| Compound | Symmetry | Case | Theory | Remark | Result | experimental value |
|---|---|---|---|---|---|---|
| tetragonal IrPd4Al5 | No. 123 | - | r2SCAN | - | volume-normalised absorption cross-section of a small spherical particle in water over 400–700 nm 29 μm²/μm³; volume-normalised absorption cross-section of a small spherical particle in water over 700–1350 nm 3.9 μm²/μm³ | - |
| monoclinic Ba2P2S6 | No. 14 | 300 K | r2SCAN+rVV10 | - | median mean free path of heat-carrying phonons 40 nm; thermal-conductivity-weighted median phonon group velocity 1.9 km s⁻¹; thermal-conductivity-weighted median phonon lifetime 18 ps | - |
| amorphous Si0.6Hf0.4O1.71N0.19 on 4H-SiC | - | - | r2SCAN with hybrid band edges | a learned potential made the glass | VBM of 4H-SiC relative to Si0.6Hf0.4O1.71N0.19 2.419 eV | - |
| orthorhombic Y3AlO6 | No. 36 | O self-interstitial, in the growth environment that most promotes this defect | r2SCAN with HSE06 band edges | - | formation energy ΔE_f with the Fermi level at the center of the bandgap 1.45 eV | - |
| rhombohedral Ga5N2As3 | No. 160 | - | r2SCAN+SOC | - | formation energy -0.2 eV/atom | - |
| monoclinic LiAg3Ru2O6 | No. 12 | - | HSE12 | - | largest atomic spin magnetic moment 1.396 μB | - |
| orthorhombic BaLa2In2Se7 | No. 55 | - | r2SCAN+rVV10 | - | principal EFG component V_zz at the Ba site 1.09 ×10²¹ V/m²; Ba-site field-gradient asymmetry parameter 0.16; absolute value of eQV_zz/h at the barium nucleus 6.21 MHz; highest ν_NQR(Ba) 3.12 MHz; principal EFG component V_zz at the La site -7.25 ×10²¹ V/m²; La-site field-gradient asymmetry parameter 0.77 | - |
| a-Ge2Y2O7/Si gate stack | - | - | dielectric-dependent PBE0 | a learned potential made the glass; this method failed its lab check | calculated E_g (insulator) 6.034 eV | - |
| MgIrCu | Imma | - | r2SCAN | - | volume-normalised absorption cross-section of a small spherical particle in water over 400–700 nm 18 μm²/μm³; volume-normalised absorption cross-section of a small spherical particle in water over 700–1350 nm 5.1 μm²/μm³ | - |
| amorphous La41Hf24Nb18Ti17 oxide | - | - | r2SCAN | a learned potential made the glass | static relative permittivity ε_r 24.145 | - |
| monoclinic BiAsO3 | No. 14 | - | r2SCAN+D4 | - | mean atomic volume 16 Å^3/atom | - |
| MnFeCo2 | P4/mmm | - | r2SCAN | - | position of the reflectivity dip 560 nm; dip reflectance 53 % | - |
| monoclinic Ca4SiN4 | No. 14 | H interstitial defect, in the growth environment that most promotes this defect | r2SCAN with HSE06 band edges | further charges may be stable | formation energy ΔE_f with the Fermi level at the center of the bandgap 0.34 eV | - |
| orthorhombic BaBiO3 | No. 74 | - | r2SCAN | - | closest Bi–O contact distance 2.20 Å; closest Ba–O contact distance 2.71 Å | - |
| ML α-In2Se3 (tetrahedral In down) supported on TiS2 | - | - | r2SCAN+rVV10 with HSE06 band edges | this method failed a lab check: a barrier's change between two contacts, against spectra | Schottky barrier Φ_n 1.316 eV; Schottky barrier Φ_p 0.221 eV | - |
| rhombohedral CuZnF6 | No. 148 | - | r2SCAN | - | unscreened Drude plasma energy 1.96 eV; smallest principal Drude plasma energy ħω_p 1.86 eV; lowest plasmon frequency 1.17 eV; optical transparency window width ΔE above the plasmon 0.00 eV; solar energy absorption of an opaque layer 70 %; daylight transmission at 10 nm thickness 53 % | - |
| tetragonal Pt2CuAl | No. 139 | - | PBEsol | - | formation energy -0.7 eV/atom | - |
| tetragonal ScAu2Zn4 | No. 136 | - | r2SCAN | - | mean atomic volume 17 Å^3/atom | - |
| tetragonal GaAl2BN4 | No. 121 | -3% (001) biaxial strain | PET-OMAD-S (machine-learned potential) | - | strain energy per atom 20.07 meV per atom; mean in-plane stress σ_∥ (positive = tensile) -11.82 GPa | - |
| orthorhombic RbKAuSb | No. 38 | Si substituting for Sb (10-fold site), substituted fraction x = 1/8 | r2SCAN+D3(BJ) | - | substitution energy E_sub 1.8 eV | - |
| amorphous SiO2 | - | B substituting for Si | HSE06 | this method failed its lab check; a learned potential made the glass; HSE06 spreads holes too much in silica | σ[ε(0/-1)] over sites, level referenced to the VBM 0.44 eV | - |
| AlB2-type VB2 | P6/mmm | +1.5% shear strain between [0001] and [1-100] | HSE06 | without LO-TO splitting | ω_max(Γ) 958 cm⁻¹ | - |
| monoclinic Ba3LaAu4 | No. 6 | - | r2SCAN | - | average Bader charge of Ba 1.19 e; average Bader charge of La 1.47 e; average Bader charge of Au -1.26 e | - |
| wurtzite ZnTe | - | - | HSE06 | - | lattice parameter a 4.334 Å; unit cell dimension c 7.129 Å; density 5.527 g/cm^3; average nearest-neighbour interatomic distance 2.659 Å; shortest Te–neighbor distance in the first coordination shell 2.659 Å; distance from Te to its farthest first-shell neighbor 2.665 Å | a = 4.31, c = 7.09 Å (hexagonal high-temperature form, high-temperature form, above 430 C); ZnTe (zincblende, F-43m): density 5.7 g/cm³ |